DFT results

Mg2Nb2VO8 in C2/c / PBE+U / unit cell volume (Z = 4): 608.9 Å³ / volume per atom: 11.71 Å³
Ga4S7Sn in #7 / r2SCAN / unit cell volume: 563.5 Å³ / number of atoms in the cell: 24
AlIn3P4 in #160 / LDA / unit cell volume (hexagonal axes): 566.8 Å³ / number of formula units Z: 3
Fe3Ni12Pd in #123 / r2SCAN / unit cell volume: 177.3 Å³ / number of formula units Z: 1 / volume per atom: 11.08 Å³
ordered SrZr0.5Ti0.5O3 in #123 / PET-MAD-S 1.6 (machine-learned potential) / unit cell volume: 131.3 Å³ / number of atoms in the cell: 10
Cs2F3Rb in #139 / PBE / unit cell volume: 325.2 Å³ / number of atoms in the cell: 12
Ge2Mn6Sn4Tb in #191 / r2SCAN / unit cell volume (13 atoms): 233.0 Å³
Au2AlF5 in Immm / PET-MAD-S 1.6 (machine-learned potential) / unit cell volume (16 atoms): 211.7 Å³
CrB-type BNi / r2SCAN / unit cell volume: 63.18 Å³ / number of formula units Z: 4 / volume per atom: 7.898 Å³
LaPt2Si2 in #129 / PBEsol / unit cell volume: 179.0 Å³ / number of formula units Z: 2
LaO3Y in #12 / optB88-vdW / unit cell volume: 302.5 Å³ / number of formula units Z: 4 / volume per atom: 15.12 Å³
BaSrHfTiO6 in Pmmm / PBEsol / unit cell volume: 131.3 Å³ / number of atoms in the cell: 10
Hg2NaSb2Tl in #164 / r2SCAN / unit cell volume: 178.9 Å³ / number of atoms in the cell: 6
AlAu in #221 / PBE / unit cell volume (2 atoms): 33.48 Å³
MnP-type PdGe in Pnma / PBEsol / unit cell volume (Z = 4): 126.6 Å³
Al8CoCu3 in #5 / PBE / unit cell volume: 350.1 Å³ / number of formula units Z: 2 / volume per atom: 14.59 Å³
BiCa2Cs2Sb in #99 / r2SCAN+rVV10 / unit cell volume (Z = 1): 260.9 Å³
ordered RbCaAs0.5Sb0.5 in #99 / r2SCAN / unit cell volume (6 atoms): 228.4 Å³
wurtzite AlSb in P63mc / PBE / unit cell volume: 122.2 Å³ / number of formula units Z: 2 / volume per atom: 30.55 Å³
Al4Fe7Sn in #164 / MACE-MPA-0 (machine-learned potential) / unit cell volume (12 atoms): 154.7 Å³
CuPt-type GaInP2 / PET-OMat-S+D3(BJ) (machine-learned potential) / unit cell volume (hexagonal axes): 274.2 Å³ / number of formula units Z: 3
Nb2S8TaZr in #156 / rVV10 / unit cell volume: 250.0 Å³ / number of atoms in the cell: 12
LuPt2Th in #59 / r2SCAN / unit cell volume: 182.1 Å³ / number of atoms in the cell: 8 / volume per atom: 22.76 Å³
BeCd4SSe4 in #160 / PBEsol / unit cell volume (hexagonal axes): 753.6 Å³ / number of formula units Z: 3 / volume per atom: 25.12 Å³
CdPdTi6 in #200 / SCAN+rVV10 / unit cell volume (Z = 1): 131.8 Å³
LaNO2Zr in #24 / PBEsol / unit cell volume: 277.8 Å³ / number of atoms in the cell: 20
LiNbRb2Te4 in #70 / r2SCAN+rVV10 / unit cell volume (Z = 8): 2420 Å³ / volume per atom: 37.82 Å³
CuLiMn2O6 in #8 / r2SCAN+U / unit cell volume (20 atoms): 242.0 Å³ / volume per atom: 12.10 Å³
Cu3Mo2Pt6W in #65 / r2SCAN+rVV10 / unit cell volume (Z = 2): 339.7 Å³ / volume per atom: 14.16 Å³
NiSbSnY in #122 / PBE / unit cell volume: 766.1 Å³ / number of formula units Z: 8 / volume per atom: 23.94 Å³
GeHfO4 in #113 / PBEsol / unit cell volume: 130.5 Å³ / number of formula units Z: 2 / volume per atom: 10.88 Å³
Co6TaW in #187 / EAM (force field) / unit cell volume: 97.32 Å³ / number of formula units Z: 1 / volume per atom: 12.16 Å³